Computed values

| Formula | Method | Remark | Result |
|---|---|---|---|
| I4̄2d CuInSe₂(110) on P4mm BaTiO₃(100), lattice match 2 | r2SCAN+rVV10 | - | work of separation W_sep 0.675 J m⁻²; minimum atom–atom distance between film and substrate 2.16 Å; dipole potential step across the interface 0.667 eV |
| P3̄m1 CaMg₂Sb₂(0001) on F4̄3m AlP(110) | r2SCAN+rVV10 | - | work of separation W_sep 0.87 J m⁻²; minimum atom–atom distance between film and substrate 2.47 Å; dipole potential step across the interface -1.33 eV |
| I4̄3d Th₃P₄(100) on I4̄2d CuAlTe₂(001), lattice match 2 | r2SCAN+rVV10 | - | work of separation W_sep 1.18 J m⁻²; minimum atom–atom distance between film and substrate 2.29 Å; dipole potential step across the interface -2.43 eV |
| VS₂Cl₂ homobilayer | r2SCAN+rVV10 | this method failed a lab check: work of separation | ideal work of separation 0.224 J m⁻² |
| Pnma BiCuS2(001) on Fm-3m MgO(100) | r2SCAN+rVV10 | - | work of separation W_sep 0.34 J m⁻²; minimum atom–atom distance between film and substrate 2.78 Å; dipole potential step across the interface 0.27 eV |
| Ni(111)/tugarinovite-type MoO₂(1̄01) interface | r2SCAN+rVV10 | this method failed its lab check | work of separation W_sep 1.83 J m⁻²; Wad (capped at 2γ_metal) 1.83 J m⁻²; wetting angle θ 105 deg |
| Pnnm OsP₂(101) on Fm3̄m MgO(100) | r2SCAN+rVV10 | - | work of separation W_sep 0.851 J m⁻²; minimum atom–atom distance between film and substrate 2.65 Å; dipole potential step across the interface 1.58 eV |
| P-3m1 BaMg2Bi2(0001) on R3m InSe(0001) | r2SCAN+rVV10 | - | work of separation W_sep 0.36 J m⁻²; minimum atom–atom distance between film and substrate 2.98 Å |
| I4₁/amd TbVO₄(110) on P6₃mc ZnO(101̄0) | r2SCAN+rVV10 | - | work of separation W_sep 0.876 J m⁻²; minimum atom–atom distance between film and substrate 1.97 Å; dipole potential step across the interface 0.166 eV |
| Fm-3m KCl(110) on Pmn21 Ag3PS4(100) | r2SCAN+rVV10 | - | work of separation W_sep 0.396 J m⁻²; minimum atom–atom distance between film and substrate 2.51 Å; dipole potential step across the interface -1.40 eV |
| Pm3̄m LaPb₃(110) on Fm3̄m CaO(100), lattice match 2 | r2SCAN+rVV10 | this method failed a lab check: work of separation | work of separation W_sep 0.747 J m⁻² |
| Cmcm ZrSi₂(010) on Fm3̄m Ag(100) | r2SCAN+rVV10 | - | work of separation W_sep 2.28 J m⁻²; minimum atom–atom distance between film and substrate 2.50 Å; V_CPD -0.05 eV |
| I4/mmm Sr₃Ti₂O₇(001) on I4̄2m Cu₂CdSnS₄(001) | r2SCAN+rVV10 | - | work of separation W_sep 0.792 J m⁻²; minimum atom–atom distance between film and substrate 1.92 Å; dipole potential step across the interface -1.97 eV |
| Pbam Y₄C₅(110) on Pm3̄n V₃Sn(100) | r2SCAN+rVV10 | - | work of separation W_sep 2.69 J m⁻²; minimum atom–atom distance between film and substrate 1.94 Å; V_CPD -0.01 eV |
| Pm3̄m CuAu₃(100) on P6/mmm YSi₂(101̄0) | r2SCAN+rVV10 | - | work of separation W_sep 3.40 J m⁻²; minimum atom–atom distance between film and substrate 2.40 Å; V_CPD 0.468 eV |
| P-3m1 ZrTe2(0001) on Cmcm BaPd(010) | r2SCAN+rVV10 | - | work of separation W_sep 0.97 J m⁻²; minimum atom–atom distance between film and substrate 3.28 Å; V_CPD 2.86 eV |
| F4̄3m ZnSe(110) on I4̄2d CuGaS₂(101) | r2SCAN+rVV10 | - | work of separation W_sep 0.62 J m⁻²; minimum atom–atom distance between film and substrate 2.32 Å; dipole potential step across the interface -0.04 eV |
| Re(0001)/orthorhombic perovskite-type LaInO₃(100) interface | r2SCAN+rVV10 | this method failed a lab check: a work of adhesion's change between two substrates | work of separation W_sep 2.18 J m⁻²; Wad (capped at 2γ_metal) 2.18 J m⁻²; wetting angle θ 109 deg |
| Ag(111)/rock salt-type TaC(001) interface | r2SCAN+rVV10 | - | work of separation W_sep 1.68 J m⁻²; Wad (capped at 2γ_metal) 1.68 J m⁻²; wetting angle θ 69.1 deg; vertical distance across the interface 2.63 Å |
| Pm3̄m LaMg(110) on Pmc2₁ ScAlN₂(110) [wurtzite (10-10)] | r2SCAN+rVV10 | this method failed a lab check: work of separation | work of separation W_sep 1.78 J m⁻² |
| Pb(001)/rock salt-type ZrN(001) interface | r2SCAN+rVV10 | - | work of separation W_sep 1.21 J m⁻²; Wad (capped at 2γ_metal) 0.93 J m⁻²; wetting angle θ 0 deg; vertical distance across the interface 2.95 Å |
| F-43m BN(110) on F-43m YNiBi(110) | r2SCAN+rVV10 | - | work of separation W_sep 1.39 J m⁻²; minimum atom–atom distance between film and substrate 2.03 Å; dipole potential step across the interface 1.33 eV |
| Pm3̄m RuAl(111) on Fm3̄m ZrO₂(111) | r2SCAN+rVV10 | this method failed a lab check: work of separation | work of separation W_sep 1.85 J m⁻² |
| Fm-3m BaO(100) on Pmc21 AlInN2(100) [wurtzite (11-20)] | r2SCAN+rVV10 | - | work of separation W_sep 2.04 J m⁻²; minimum atom–atom distance between film and substrate 1.87 Å; dipole potential step across the interface -4.39 eV |